| compound | symmetry | functional | remark | result |
|---|---|---|---|---|
| monoclinic Cs₃InBr₆ | P2₁/c, #14 | r2SCAN+rVV10 | - | net magnetic moment per formula unit 0.00 μB |
| LiCa2Al | Fm-3m | DFT-r2SCAN | - | magnetic moment 0.00 μB/formula unit |
| monoclinic NiFe | P2/m, #10 | WC | another spin order may be lower | net moment 3.24 μB per formula unit |
| hexagonal Na₅TiN₃ | P-62m, #189 | DFT-r2SCAN | - | net moment 0.02 μB per formula unit |
| tetragonal GaAl₃O₆ | I4₁/amd, #141 | DFT-r2SCAN | - | total spin moment 0.00 μB per formula unit |
| LiMn2SnSe4 | I-42m | DFT-PBE | - | magnetic moment per formula unit 0.00 μB |
| tetragonal HfCrC | P4/nmm, #129 | DFT-r2SCAN | - | total magnetic moment 0.00 μB per formula unit |
| monoclinic Li₅Nb₇S₁₄ | C2/c, #15 | DFT-r2SCAN | - | total magnetic moment 0.00 μB/formula unit |
| Ni4CuAg2 | Cmcm | DFT-PBEsol | another spin order may be lower | net moment per formula unit 2.07 μB |
| monoclinic SrThV₂O₈ | Pc, #7 | DFT-r2SCAN | - | total magnetic moment 0.00 μB/formula unit |
| Cs₂AgSbCl₆ double perovskite | Fm-3m, #225 | r2SCAN+rVV10 | - | magnetic moment 0.00 μB/formula unit |
| orthorhombic Ca₂YNi | Cmcm, #63 | DFT-r2SCAN | - | magnetic moment per formula unit 0.00 μB |
| orthorhombic Sc₂Ge₅ | Cmcm, #63 | DFT-r2SCAN | - | total magnetic moment per formula unit 0.00 μB |
| Sr2MnCoO6 | P4/mmm | DFT (LDA) | other calculations of this phase find no net moment | magnetic moment per formula unit 4.76 μB |
| orthorhombic Ag₂HfCl₄F₂ | Fmmm, #69 | DFT-r2SCAN | - | total spin moment 0.00 μB/formula unit |
| triclinic LiCu₂PdCl₆ | P1, #1 | DFT-r2SCAN | - | net moment 1.0 μB per formula unit |
| orthorhombic Lu₂Ir₅B₄ | Fmmm, #69 | DFT-r2SCAN | - | magnetic moment 0.00 μB per formula unit |
| cubic Fe₂CoRh | Fm-3m, #225 | DFT-r2SCAN | - | net moment per formula unit 9.26 μB |
| C11b HfPd₂ | - | DFT-PBE | - | net moment per formula unit 0.00 μB |
| Y2CoNi4Si3 | P-4m2 | LDA (VWN) | another spin order may be lower | magnetic moment per formula unit 1.90 μB |
| monoclinic CsTe₃I | C2/m, #12 | DFT-r2SCAN | - | net moment 0.00 μB/formula unit |
| orthorhombic Y₂CoSe | Cmcm, #63 | DFT-r2SCAN | - | net magnetic moment per formula unit 0.00 μB |
| FeRh4CuAl2 | P4/mmm | DFT-r2SCAN | - | magnetic moment per formula unit 4.83 μB |
| monoclinic Na₂NiF₅ | C2/m, #12 | PBE+U | - | magnetic moment 0.00 μB/formula unit |